orthorhombic HfV2Se4 (Imma) / GGA-PBEsol / magnetic moment 0.00 μB/formula unit
tetragonal pentavanadium trisilicide (V5Si3) (I4/mcm) / r²SCANh / net magnetic moment 0.00 μB per formula unit
Tl2MnCoCl6 (P-3m1) / GGA-PBE (remark: another spin order may be lower) / net moment 7.85 μB/formula unit
hexagonal ScMn6P4 (P-6m2) / GGA-PBE (remark: other calculations of this phase find no net moment) / magnetic moment 7.86 μB per formula unit
hexagonal Pd9P (P-62m) / r²SCAN / total magnetic moment 0.00 μB per formula unit
LaTcSi (P213) / r²SCAN / total spin moment per formula unit 0.00 μB
hexagonal WIr3 (P6_3/mmc) / GGA-PBE / total spin moment per formula unit 0.00 μB
orthorhombic Y3Sc (Cmcm) / r²SCAN / net moment per formula unit 2.8 μB
cubic DyPd2In (Fm-3m) / r²SCAN (remark: other calculations of this phase find no net moment) / total magnetic moment 4.94 μB/formula unit
orthorhombic Pt2TiGe (Pmm2) / r²SCAN (remark: the magnetic order is undecided) / total magnetic moment 0.0 μB/formula unit
rhombohedral Ni2Cu4Al (R3m) / OFR2 / net moment 0.38 μB per formula unit
rhombohedral CaZrAs2 (R-3m) / r²SCAN+rVV10 / magnetic moment per formula unit 0.00 μB
monoclinic B5C36N5 (Cm) / r²SCAN / total spin moment per formula unit 0.00 μB
tetragonal zinc arsenide (Zn3As2) (P4_2/nmc) / r²SCAN+rVV10 / total magnetic moment 0.00 μB/formula unit
cubic LuVCo4 (F-43m) / PBEsol+SOC (remark: doubtful; another spin order may be lower) / magnetic moment per formula unit 1.58 μB
tetragonal Cs4IrSi22 (P4_2/mmc) / r²SCAN / total magnetic moment per formula unit 0.00 μB
Ag2SnSeS2 (Cc) / HSE / net moment 0.00 μB/formula unit
beta-Rb2CO3 (Pnma) / r²SCAN / net moment 0.00 μB per formula unit
tetragonal Sr2Sc7Hf2In3C3O2 (P4mm) / GGA-PBEsol / total magnetic moment 0.00 μB/formula unit
rhombohedral Pb2(CO3)(SeO3) (R3m) / r²SCAN+rVV10 / total spin moment 0.00 μB/formula unit
V2PdGa (P4/mmm) / r²SCAN / magnetic moment per formula unit 0.00 μB
rhombohedral KSmTe2 (R-3m) / GGA-PBEsol (remark: other calculations of this phase find no net moment) / net moment 5.02 μB per formula unit
cubic Ca3AlN (Pm-3m) / r²SCAN / total magnetic moment 0.00 μB/formula unit
rhombohedral Ni3Rh3S8 (R-3m) / r²SCAN / magnetic moment 0.00 μB/formula unit